According to r²SCAN+rVV10 shifted to the HSE06 gap, defect chalcopyrite In2Se4Zn has a refractive index at 589 nm (E ⊥ c) of 2.97 and a real part of the refractive index for E ∥ c at 589 nm of 2.92.

At the r²SCAN shifted to the HSE06 gap level, AsF7Sr (space group P-1, triclinic) shows an index of refraction at 37° to the b-axis for a wavelength of 589 nm of 1.43, a 589 nm refractive index along an indicatrix axis inclined at 22° to a of 1.44 and a refractive index (589 nm, 54° from c) of 1.45.

At the r²SCAN+rVV10 shifted to the HSE06 gap level, CaGe3S4 (space group Pm) shows a 589 nm refractive index along an indicatrix axis inclined at 19° to a of 3.51, a refractive index (589 nm, 21° from c) of 3.84 and a refractive index at 589 nm for light polarized along b of 4.54.

According to r²SCAN+rVV10 shifted to the HSE06 gap, Ba2Sr2Sb3 (space group C2/m) has a 589 nm refractive index along an indicatrix axis inclined at 18° to a of 3.61, a refractive index at 589 nm for light polarized along b of 3.54 and a refractive index (589 nm, 53° from c) of 3.68.

According to r²SCAN+rVV10 shifted to the HSE06 gap, InNaRb2Sb2 (space group Ibam, orthorhombic) has an index of refraction along a at a wavelength of 589 nm of 3.64, a refractive index at 589 nm for light polarized along b of 3.33 and a real part of the refractive index for E ∥ c at 589 nm of 3.58.

At the r²SCAN+rVV10 shifted to the HSE06 gap level, BrNSr2 (space group P63/mmc, hexagonal) shows a refractive index at 589 nm (E ⊥ c) of 2.21 and a real part of the refractive index for E ∥ c at 589 nm of 2.23.

According to r²SCAN shifted to the HSE06 gap, Ag2Al2S3Te (space group C2, monoclinic) has an index of refraction along a at a wavelength of 589 nm of 2.49, a refractive index at 589 nm for light polarized along b of 2.53 and a refractive index along c* at a wavelength of 589 nm of 2.59.

At the r²SCAN+rVV10 shifted to the HSE06 gap level, Ba2GeOZn (space group P21/m, monoclinic) shows a refractive index at 589 nm for light polarized along b of 3.03, a 589 nm index of refraction with vibration direction nearly normal to (001) of 2.99 and a 589 nm refractive index along an indicatrix axis inclined at 6° to a of 3.09.

At the r²SCAN+rVV10 shifted to the HSE06 gap level, CsEr5S8 (space group C2/m, monoclinic) shows a refractive index (589 nm, 16° from c) of 2.34, a 589 nm refractive index along an indicatrix axis inclined at 30° to a of 2.40 and a refractive index at 589 nm for light polarized along b of 2.45.

According to r²SCAN+U shifted to the HSE06 gap, Mn2NbO24P6Ti3 (space group R3, rhombohedral) has a refractive index at 589 nm (E ⊥ c) of 1.78 and a real part of the refractive index for E ∥ c at 589 nm of 1.57.

At the r²SCAN shifted to the HSE06 gap with spin–orbit coupling level, Bi2MgPd2Ti (space group I-42d, tetragonal) shows a refractive index at 589 nm (E ⊥ c) of 4.04 and a real part of the refractive index for E ∥ c at 589 nm of 4.05.

According to r²SCAN shifted to the HSE06 gap, Ag3FS (space group C2/m, monoclinic) has an index of refraction along a at a wavelength of 589 nm of 2.78, a refractive index along c* at a wavelength of 589 nm of 3.07 and a refractive index at 589 nm for light polarized along b of 3.16.

According to r²SCAN+rVV10 shifted to the HSE06 gap, GeNdRbS4 (space group P21/m, monoclinic) has a refractive index (589 nm, 33° from c) of 2.24, a refractive index at 589 nm for light polarized along b of 2.29 and a 589 nm refractive index along an indicatrix axis inclined at 15° to a of 2.35.

According to r²SCAN shifted to the HSE06 gap, Na2SSe2Zr (space group C2/m, monoclinic) has a 589 nm index of refraction with vibration direction nearly normal to (001) of 2.67, a refractive index at 589 nm for light polarized along b of 2.89 and a 589 nm refractive index along an indicatrix axis inclined at 7° to a of 3.00.

At the r²SCAN+U shifted to the HSE06 gap level, LaNbO6V (space group C2, monoclinic) shows a refractive index (589 nm, 24° from c) of 2.07, a refractive index at 589 nm for light polarized along b of 2.17 and a 589 nm refractive index along an indicatrix axis inclined at 25° to a of 2.28.

At the r²SCAN shifted to the HSE06 gap level, InO8RbW2 (space group P-3m1, trigonal) shows a refractive index at 589 nm (E ⊥ c) of 1.74 and a real part of the refractive index for E ∥ c at 589 nm of 1.79.

At the r²SCAN+rVV10 shifted to the HSE06 gap level, beta-I3InO9 shows a refractive index at 589 nm (E ⊥ c) of 2.11 and a real part of the refractive index for E ∥ c at 589 nm of 2.02.

At the r²SCAN shifted to the HSE06 gap level, Ca5N5Np (space group C2/m, monoclinic) shows an index of refraction at 15° to the b-axis for a wavelength of 589 nm of 2.40, a refractive index (589 nm, 7° from c) of 2.76 and a 589 nm refractive index along an indicatrix axis inclined at 19° to a of 2.85.

According to r²SCAN+rVV10 shifted to the HSE06 gap, FrNdSe2 (space group R-3m, rhombohedral) has a refractive index at 589 nm (E ⊥ c) of 2.50 and a real part of the refractive index for E ∥ c at 589 nm of 2.41.

At the r²SCAN+rVV10 shifted to the HSE06 gap level, C23H32O6 (space group P1, triclinic) shows a refractive index (589 nm, 40° from c) of 1.58, a 589 nm refractive index along an indicatrix axis inclined at 13° to a of 1.65 and an index of refraction at 36° to the b-axis for a wavelength of 589 nm of 1.80.

At the r²SCAN shifted to the HSE06 gap level, RbTl2Al3F12 (space group R-3m) shows a refractive index at 589 nm (E ⊥ c) of 1.57 and a real part of the refractive index for E ∥ c at 589 nm of 1.56.

According to r²SCAN+rVV10 shifted to the HSE06 gap, AgSe2SrTeY (space group Cmcm, orthorhombic) has an index of refraction along a at a wavelength of 589 nm of 2.88, a refractive index at 589 nm for light polarized along b of 2.84 and a real part of the refractive index for E ∥ c at 589 nm of 2.90.

According to r²SCAN+rVV10 shifted to the HSE06 gap, C8H12CuN4O6V2 (space group P21/c, monoclinic) has an index of refraction along a at a wavelength of 589 nm of 1.82, a refractive index at 589 nm for light polarized along b of 1.85 and a refractive index along c* at a wavelength of 589 nm of 1.95.

According to r²SCAN+U shifted to the HSE06 gap, B4Mn3O12Tl (space group C2, monoclinic) has a refractive index along c* at a wavelength of 589 nm of 2.10, an index of refraction along a at a wavelength of 589 nm of 2.26 and a refractive index at 589 nm for light polarized along b of 2.42.